Q: What does DFT (PBE) give for Cs2Tl2Bi (Cmce)?
A: The net magnetisation is 0.00 μB per formula unit.

Task: estimate the HSE06 hybrid DFT result for Sc2MnRu2Sn (C2/m) (remark: another spin order may be lower).
Answer: net magnetic moment 3.05 μB per formula unit

Q: What does r2SCANh give for La2InAlO6 (P2_1/c)?
A: The total magnetic moment is 0.00 μB per formula unit.

Task: estimate the DFT-LDA result for MnHgS2 (Pmc21) (remark: not the ground state).
Answer: magnetic moment 4.99 μB/formula unit

Task: estimate the r2SCAN meta-GGA result for CaNiRu (Imma).
Answer: total spin moment 0.79 μB per formula unit

Q: What does HSE06 hybrid DFT give for MgGeAs2 (Pna2_1)?
A: The total spin moment is 0.00 μB per formula unit.

Q: What does r2SCAN meta-GGA give for Ag2Ga2TeS3 (C2)?
A: The total spin moment is 0.00 μB per formula unit.

Task: estimate the r2SCAN+D4 result for EuIn2As2 (P6_3/mmc).
Answer: net moment per formula unit 7.0 μB

Task: estimate the r2SCAN+rVV10 result for Na4SiO4 (P-1).
Answer: total spin moment 0.00 μB per formula unit

Task: estimate the r2SCAN meta-GGA result for BeMn3Se4 (R3m) (remark: not the ground state).
Answer: total magnetic moment per formula unit 15.00 μB

Q: What does DFT (PBEsol) give for Mn3Co6Ga2Sb (P-3m1) (remark: another spin order may be lower)?
A: The net magnetic moment is 14.12 μB/formula unit.

Task: estimate the r2SCAN+rVV10 result for Ag18Bi5AuSe18 (P1).
Answer: total spin moment 0.00 μB/formula unit

Q: What does HSE06 hybrid DFT give for NiVO4 (Cmcm)?
A: The magnetic moment per formula unit is 1.00 μB.

Q: What does r2SCAN meta-GGA give for Cs2SrSnI6 (P21/c)?
A: The net magnetic moment is 0.00 μB per formula unit.

Q: What does DFT (PBEsol) give for orthorhombic MnCoSi?
A: The total spin moment per formula unit is 3.31 μB.

Q: What does r2SCAN meta-GGA give for La5Rh15B4 (P4/mmm) (remark: the magnetic order is undecided)?
A: The net moment is 1.10 μB/formula unit.

Q: What does r2SCAN meta-GGA give for Ag4MoO4 (F-43m)?
A: The magnetic moment per formula unit is 0.00 μB.

Task: estimate the r2SCAN+U result for FeTc2F8 (P-1).
Answer: magnetic moment 0.00 μB per formula unit

Q: What does r2SCAN meta-GGA give for Ni2Cu2N (P4/mmm) (remark: another spin order may be lower)?
A: The net moment per formula unit is 0.72 μB.

Task: estimate the r2SCAN+D4 result for BiSb (R3m).
Answer: net magnetic moment 0.00 μB/formula unit

Task: estimate the r2SCAN meta-GGA result for Li2ZnGeO4 (Pc).
Answer: total spin moment 0.00 μB/formula unit

Task: estimate the r2SCAN+D4 result for BSe (R-3m).
Answer: total spin moment 0.00 μB per formula unit

Q: What does rev-vdW-DF2 give for Ca2La2GaBr5 (C2/m)?
A: The total magnetic moment is 0.00 μB/formula unit.

Task: estimate the PBE+U result for NaLiCr2F8 (Immm) (remark: another spin order may be lower).
Answer: net magnetic moment 6.0 μB per formula unit

Task: estimate the HSE06 hybrid DFT result for Tl2HfF6 (P-3m1).
Answer: magnetic moment 0.00 μB per formula unit

Q: What does r2SCAN meta-GGA give for YZrSb (I4/mmm) (remark: the magnetic order is undecided)?
A: The net magnetisation is 0.38 μB per formula unit.

Task: estimate the r2SCAN meta-GGA result for Y2Pt3Si (P6/mmm).
Answer: total magnetization per formula unit 0.00 μ_B

Task: estimate the r2SCAN meta-GGA result for YZr2N3 (C2/m).
Answer: net moment 0.00 μB/formula unit

Q: What does r2SCANh give for Cu3AsSe2S2 (C2)?
A: The net magnetisation is 0.00 μB per formula unit.

Task: estimate the HSE06 hybrid DFT result for CsMgSbF6 (F-43m).
Answer: total spin moment 0.00 μB/formula unit

Task: estimate the r2SCAN+rVV10 result for KAgCl3 (R-3c).
Answer: total magnetization per formula unit 0.00 μ_B

Task: estimate the HSE06 hybrid DFT result for CrWPt10 (I4/mmm) (remark: doubtful; another spin order may be lower).
Answer: total spin moment 4.33 μB/formula unit